Task: estimate the SCAN result for Sc₂MoAlGa₂ in C2/m, no. 12 (remark: doubtful: it includes the strain energy of another functional's geometry).
Answer: mixing energy relative to Sc₂MoAl₃ and Sc₂MoGa₃ in the R3̄m structure -16.07 meV/atom